DFT results

antiperovskite AlCY₃ / r²SCAN / fraction of the positive contribution to thermal expansion canceled by modes with negative Grüneisen parameters at room temperature (r2SCAN) 0.00 % / orientationally averaged coefficient of linear thermal expansion α_L at room temperature from fully quasiharmonic r²SCAN calculations 7.7 ×10⁻⁶ K⁻¹